According to r2SCAN meta-GGA, B4 In1 P5 in R3m, rhombohedral has a volume of 14.3 Å³/atom. At the r2SCAN+rVV10 level, Ac5 Sb4 Te1 in Immm, orthorhombic shows a volume of 38.5 Å³/atom.